Task: estimate the the RPA on formation and cohesion (on r2SCAN's orbitals) result for Y3Rh2Cu (P-3m1).
Answer: cohesive energy by the RPA 5.25 eV per atom and formation energy by the RPA -0.69 eV per atom